Calculated properties

Cd2HgZn3Se6 (Cm), neutral Hg antisite on the Cd site (site 1 of 2), 36-atom simulation cell, with respect to the elemental phases by HSE -> ΔE_f 0.92 eV
WO2 (P42/mnm), neutral W vacancy, W-rich by r2SCAN+U -> ΔE_f 1.90 eV
BaPdPt2 (Cm), neutral vacancy on the Pd sublattice, Pd-rich by r²SCAN -> ΔE_f 0.75 eV
CaPtSiO5 (C2/c), neutral vacancy on the O sublattice, O-rich by r²SCAN -> ΔE_f 2.31 eV
Ba4Sr4Ca5 (P-1), neutral Sr antisite on the Ca site (next to 4 Ba and 8 Ca), 26-atom simulation cell, with respect to the elemental phases by HSE (remark: doubtful: it includes the strain energy of another functional's geometry) -> ΔE_f 0.00 eV
AuCu2 (P63/mmc), neutral C at an interstitial site, Cu-rich limit, 36-atom supercell by r2SCAN+SOC (remark: doubtful: it includes the strain energy of another functional's geometry) -> ΔE_f 3.15 eV
LaH2Cl, neutral vacancy on the H sublattice (6-fold site) in a sheet, 72-atom simulation cell, with respect to the elemental phases by r²SCAN -> ΔE_f 1.12 eV
CdHg4Se3Te2 (Cm), neutral vacancy on the Hg sublattice (site 1 of 4), 30-atom simulation cell, with respect to the elemental phases by HSE (remark: doubtful: it includes the strain energy of another functional's geometry) -> ΔE_f 2.65 eV
AlB2-type ZrB2, neutral vacancy on the B sublattice, B-rich by r²SCAN -> ΔE_f 3.43 eV
PtCu5Al2 (Pbam), neutral Al vacancy, Al-rich by r²SCAN -> ΔE_f 1.81 eV
Hf2ZrN4 (Cmcm), neutral Hf antisite on the Zr site, 42-atom simulation cell, with respect to the elemental phases by r²SCAN -> ΔE_f 0.03 eV
Mg5Pt6Ni (Immm), neutral vacancy on the Mg sublattice (site 3 of 3), 36-atom simulation cell, with respect to the elemental phases by r²SCAN -> ΔE_f 2.71 eV